Simulation summary

Sc2TiZn6 in P6/mmm, hexagonal, (10-10) surface plane, slab thickness = 12.8 Å by PBEsol+DMFT → γ_el 25.461 mJ/(mol K²)
HfNi7As2 in I4/mmm, tetragonal by r²SCAN → formation energy relative to the convex hull 47 meV/atom, cohesive energy E_c 4.78 eV atom⁻¹, N(E_F) 0.38 per eV per atom, bare Sommerfeld coefficient 8.8 mJ/(mol K²), theoretical density 9.43 g/cm³, formation energy with SOC -0.317 eV atom⁻¹
VMo2CrN4 in P-6m2, hexagonal by PBEsol+DMFT → γ_el 11.296 mJ/(mol K²)
ThScZn2Ga2 in P-3m1, trigonal by r²SCAN → formation energy relative to the convex hull 1 meV/atom, cohesive energy E_c 3.69 eV atom⁻¹, N(E_F) 0.45 per eV per atom, bare Sommerfeld coefficient 6.42 mJ/(mol K²), theoretical density 7.80 g/cm³, formation energy with SOC -0.590 eV atom⁻¹
amorphous B69Mg21Si10 oxide by r2SCAN+rVV10 (remark: a learned potential made the glass) → vibrational entropy at 300 K 1.59 k_B per atom, zero-point energy per atom 118 meV/atom
tungsten-tantalum-boron glass (50 at.% W, 24 at.% Ta and 26 at.% B) by r²SCAN (remark: a learned potential made the glass) → N(E_F) 0.48 per eV per atom, bare linear-in-T coefficient of the electronic specific heat 1.3 ×10⁻⁴ k_B/K per atom
Ni5GaB2 in Immm, orthorhombic by r²SCAN → formation energy relative to the convex hull 57 meV/atom, cohesive energy E_c 5.08 eV atom⁻¹, N(E_F) 0.41 per eV per atom, bare Sommerfeld coefficient 7.84 mJ/(mol K²), theoretical density 7.99 g/cm³
Sr4Ru4O11 in Pm, monoclinic by r²SCAN → formation energy relative to the convex hull 103 meV/atom, cohesive energy E_c 5.30 eV atom⁻¹, N(E_F) 0.34 per eV per atom, bare Sommerfeld coefficient 15.4 mJ/(mol K²), theoretical density 6.36 g/cm³
Ba6SrCa2 in Fmmm, orthorhombic by r²SCAN → formation energy relative to the convex hull 23 meV/atom, cohesive energy E_c 2.01 eV atom⁻¹, N(E_F) 0.79 per eV per atom, bare Sommerfeld coefficient 16.74 mJ/(mol K²), theoretical density 3.01 g/cm³
Nb3B4 in Immm, orthorhombic by r²SCAN → heat capacity at constant volume (50 K) 7.0 J/(mol K), heat capacity at constant volume (100 K) 36.4 J/(mol K), heat capacity at constant volume (200 K) 88.2 J/(mol K), heat capacity at constant volume (298 K) 121.1 J/(mol K), heat capacity at constant volume (600 K) 157.5 J/(mol K), heat capacity at constant volume (1000 K) 168.0 J/(mol K)
Ir3Ni3Ge2Si in P-62m, hexagonal by PBEsol+DMFT → γ_el 12.789 mJ/(mol K²)
Co2O(PO4) in I41/amd by r2SCAN+U → N(E_F) 0.12 per eV per atom, bare Sommerfeld coefficient 2.16 mJ/(mol K²), theoretical density 4.38 g/cm³
TmCd2 in P6/mmm, hexagonal by r²SCAN → formation energy relative to the convex hull 0.0 meV/atom, N(E_F) 0.61 per eV per atom, bare Sommerfeld coefficient 4.29 mJ/(mol K²), theoretical density 9.33 g/cm³
Mo2PtNi in Pmmm by GGA-PBEsol → frequency of the lowest Γ-point optical mode (negative values denote imaginary frequencies) 122.6 cm⁻¹, isotropically averaged linear thermal expansion coefficient (TEC) at 300 K 7.718 ppm/K, heat-capacity-weighted average of the mode Grüneisen parameters at 300 K 2.259, isobaric heat capacity C_p at T = 300 K 98.04 J/(mol K), standard entropy at 298.15 K 131.04 J/(mol K)
Ca2CrRhO6 in P2_1/c, monoclinic by r2SCAN+U → formation energy relative to the convex hull 43 meV/atom, N(E_F) 0.38 per eV per atom, bare Sommerfeld coefficient 8.9 mJ/(mol K²), theoretical density 5.04 g/cm³
Co4Pd in R-3m, (11-20) surface, 5.1 Å film by PBEsol+DMFT → γ_el 149.60 mJ/(mol K²)
RbLuCu2P2 in P-3m1, trigonal by r²SCAN → formation energy relative to the convex hull 0.0 meV/atom, cohesive energy E_c 4.08 eV atom⁻¹, N(E_F) 0.12 per eV per atom, bare Sommerfeld coefficient 1.74 mJ/(mol K²), theoretical density 6.11 g/cm³
Sr3Ag9Zn2 in Immm, orthorhombic by r²SCAN → formation energy relative to the convex hull 40 meV/atom, cohesive energy E_c 2.63 eV atom⁻¹, N(E_F) 0.35 per eV per atom, bare Sommerfeld coefficient 11.5 mJ/(mol K²), theoretical density 7.25 g/cm³
YScOSe2 in P4/nmm by r²SCAN → vib. entropy (50 K) 15.5 J/(mol K), vib. entropy (100 K) 51.0 J/(mol K), vib. entropy (200 K) 110.5 J/(mol K), vib. entropy (298 K) 153.0 J/(mol K), vib. entropy (600 K) 235.0 J/(mol K), vib. entropy (1000 K) 297.5 J/(mol K)
Hf4AlC2O in P-6m2, hexagonal by r²SCAN → formation energy relative to the convex hull 80 meV/atom, cohesive energy E_c 7.22 eV atom⁻¹, N(E_F) 0.28 per eV per atom, bare Sommerfeld coefficient 5.28 mJ/(mol K²), theoretical density 11.3 g/cm³, formation energy with SOC -1.329 eV atom⁻¹
Ca3Al3NbSi2O14 in P321, element: Ca by r2SCAN, harmonic, at constant volume → harmonic vibrational heat capacity at 298 K calculated with r2SCAN 393 J/(mol K)
ordered Ga0.4Al0.6P in C2, monoclinic by PET-OMAD-S (machine-learned potential) → frequency of the lowest Γ-point optical mode (negative values denote imaginary frequencies) 111.3 cm⁻¹, isotropically averaged linear thermal expansion coefficient (TEC) at 300 K 3.447 ppm/K, heat-capacity-weighted average of the mode Grüneisen parameters at 300 K 0.484, isobaric heat capacity C_p at T = 300 K 42.50 J/(mol K), standard entropy at 298.15 K 47.46 J/(mol K)
Ba6NiPd2Au in R3, rhombohedral by r²SCAN → formation energy relative to the convex hull 95 meV/atom, cohesive energy E_c 3.19 eV atom⁻¹, N(E_F) 0.65 per eV per atom, bare Sommerfeld coefficient 15.3 mJ/(mol K²), theoretical density 5.34 g/cm³, formation energy with SOC -0.340 eV atom⁻¹
Sc3CoAl3Ge2 in P-62m by PBEsol+DMFT → γ_el 7.542 mJ/(mol K²)